Ag3K3As2 (R-3m, no. 166)
functional: r2SCAN+rVV10
magnetic moment: 0.0 μ_B/atom